compound; symmetry; case; theory; result; measured
rock-salt HfC; Fm-3m; -; PBEsol; "density of states within about 0.2 eV of the Fermi energy 0.145 states/eV per atom; orientationally averaged unscreened plasma frequency 3.544 eV; ρ × λ (directional average) 27.17 10⁻¹⁶ Ω m²"; -
HgB2CSi; Pmn2_1, orthorhombic; -; PBEsol; density of states within about 0.2 eV of the Fermi energy 0.116 states/eV per atom; -
B32 lithium aluminide; -; -1.5% uniaxial deformation along [111]; PBE+D4; "density of states within about 0.2 eV of the Fermi energy 0.170 states/eV per atom; Fermi-surface average of v_F 5.473 10⁵ m/s; energy relative to the unstrained structure 1.316 meV/atom; uniaxial stress (+ tensile, − compressive) -1.980 GPa"; -
AlB2-type yttrium diboride; -; -; LDA; "density of states within about 0.2 eV of the Fermi energy 0.337 states/eV per atom; Fermi-surface average of v_F 5.858 10⁵ m/s"; -
nickeline (NiAs); P63/mmc; +2% biaxial strain in the (11-20) plane; PBEsol; "density of states within about 0.2 eV of the Fermi energy 0.544 states/eV per atom; Fermi-surface average of v_F 5.892 10⁵ m/s; orientationally averaged unscreened plasma frequency 6.454 eV; ρ × λ (directional average) 8.397 10⁻¹⁶ Ω m²; energy relative to the unstrained structure 6.345 meV/atom; average in-plane stress (tensile positive) 3.511 GPa"; -
C14 Mg2Y; P6_3/mmc, hexagonal; (10-10) surface plane, 10.4 Å thick film; PBE; density of states within about 0.2 eV of the Fermi energy 1.031 states/eV per atom; -
B2 PdCa; -; -; PBE; "density of states within about 0.2 eV of the Fermi energy 0.406 states/eV per atom; modulus of rigidity (Hill average) 20.90 GPa; aggregate Young's modulus Y (VRH) 55.77 GPa; second-order elastic constant C11 75.52 GPa; second-order elastic constant C12 46.34 GPa; second-order elastic constant C44 26.59 GPa"; -
δ-titanium nitride; -; +1.2% uniaxial deformation along [001]; PBE; "density of states within about 0.2 eV of the Fermi energy 0.432 states/eV per atom; Fermi-surface average of v_F 6.915 10⁵ m/s; orientationally averaged unscreened plasma frequency 7.615 eV; in-plane Drude plasma frequency 7.652 eV; ω_p ∥ c 7.540 eV; ρ × λ (directional average) 6.053 10⁻¹⁶ Ω m²"; unstrained TiN (Fm-3m): plasma energy = 7 eV